Computed values

Task: estimate the DFT (r2SCAN) result for hexagonal BaAgP (P-6m2, hexagonal).
Answer: unit cell volume (Z = 1) 78.51 Å³

Task: estimate the DFT-PBEsol result for CsPbClF2 (Amm2).
Answer: cell volume V (Z = 2) 262.5 Å³ and volume per atom 26.25 Å³